r²SCAN predicts that CuYLa2O5 (space group P31m, #157) has a volume of the unit cell of 932.0 Å³ and a number of formula units Z of 6.
GGA-PBE gives ZrCuKSe3 (space group Cmcm, #63) a volume of the unit cell (Z = 4) of 598.8 Å³.
HSE predicts that IrLiS2 (space group R-3m, #166) has a volume of the unit cell (hexagonal axes, Z = 3) of 192.1 Å³.
r2SCAN+rVV10 predicts that PdRb2I2Br4 (space group I4/mmm, #139) has a volume of the unit cell of 598.3 Å³, a number of formula units Z of 2 and a volume per atom of 33.24 Å³.
GGA-PBEsol predicts that perovskite AlSc3N has a volume of the unit cell (Z = 1) of 83.50 Å³.
r2SCAN+rVV10 gives Ca5GeBi2 (space group Pnma) a volume of the unit cell of 990.1 Å³ and a number of formula units Z of 4.
r²SCAN gives Sn3NiNa (space group Pm-3m, #221) a volume of the unit cell (Z = 1) of 126.2 Å³.
rVV10 gives C2H6Hg (space group P2_1/c, #14) a volume of the unit cell (Z = 2) of 192.9 Å³.
GGA-PBE gives InCuCo (space group P3m1, #156) a volume of the unit cell (Z = 1) of 44.12 Å³.
r²SCAN predicts that Y2CoNi4Si3 (space group P-4m2) has a volume of the unit cell of 147.0 Å³ and a number of formula units Z of 1.
r²SCAN gives GaPd7 (space group Fm-3m, #225) a volume of the unit cell of 472.0 Å³, a number of formula units Z of 4 and a volume per atom of 14.75 Å³.
SevenNet-0 (machine-learned potential) predicts that Al2Os (space group I4/mmm, #139) has a volume of the unit cell (Z = 2) of 85.01 Å³ and a volume per atom of 14.17 Å³.
PET-OMat-S (machine-learned potential) gives Co7Ir2Ru3 (space group P3m1, #156) a volume of the unit cell (12 atoms) of 148.8 Å³.
SevenNet-0 (machine-learned potential) predicts that ordered Mg0.5Zn0.5Se (space group P3m1, #156) has a volume of the unit cell (8 atoms) of 202.6 Å³.
GGA-PBEsol predicts that Bi2SnIn2Ca (space group Pmc2_1, #26) has a volume of the unit cell of 353.6 Å³, a number of formula units Z of 2 and a volume per atom of 29.47 Å³.
r²SCAN gives KCs3P2O6F2 (space group Pmn2_1, #31) a volume of the unit cell of 548.2 Å³ and a number of formula units Z of 2.
r²SCAN predicts that NbZr2CN2 (space group I4/mmm, #139) has a volume of the unit cell of 142.2 Å³ and a number of atoms in the cell of 12.
SevenNet-0 (machine-learned potential) gives Au2BeGeO4 (space group I-4, #82) a volume of the unit cell (Z = 2) of 200.8 Å³.
r2SCAN+rVV10 gives Ba2SiS4 (space group P21/m) a volume of the unit cell of 372.4 Å³ and a number of formula units Z of 2.
r2SCAN+D3(BJ) gives Mo2S3Te (space group Pmn2_1, #31) a volume of the unit cell of 237.5 Å³ and a number of formula units Z of 2.
GGA-PBE predicts that In2AsP (space group P-4m2, #115) has a volume of the unit cell of 112.0 Å³ and a number of formula units Z of 1.
r²SCAN predicts that Mg2ZnO3 (space group P-3m1) has a volume of the unit cell (Z = 2) of 133.0 Å³.
GGA-PBEsol predicts that MgSc5Cu3Ni3 (space group Imm2) has a volume of the unit cell (Z = 2) of 375.9 Å³ and a volume per atom of 15.66 Å³.
GGA-PBEsol predicts that InAu (space group P3m1, #156) has a volume of the unit cell of 89.49 Å³ and a number of atoms in the cell of 4.
GGA-PBEsol predicts that HgSe (space group Pmmn) has a volume of the unit cell of 380.2 Å³ and a number of atoms in the cell of 12.
PET-OMat-S (machine-learned potential) predicts that Bi2AlGa (space group P3m1, #156) has a volume of the unit cell of 135.2 Å³ and a number of formula units Z of 1.
GGA-PBEsol predicts that Ta2TiN (space group P4/nmm, #129) has a volume of the unit cell (Z = 2) of 110.6 Å³.
r²SCAN predicts that TaTi (space group Cmmm, #65) has a volume of the unit cell (4 atoms) of 70.13 Å³.
PET-MAD-S 1.6 (machine-learned potential) predicts that cubic TiBaO3 has a volume of the unit cell of 63.69 Å³ and a number of formula units Z of 1.
r2SCAN+rVV10 gives CoLiCsSe2 (space group I-4m2, #119) a volume of the unit cell (10 atoms) of 247.5 Å³.
GGA-PBEsol gives SnRb4P2 (space group R-3m, #166) a volume of the unit cell (hexagonal axes) of 849.2 Å³ and a number of formula units Z of 3.
r2SCAN+rVV10 predicts that Pb2Rb2Te3 (space group Pnma, #62) has a volume of the unit cell (28 atoms) of 1124 Å³ and a volume per atom of 40.14 Å³.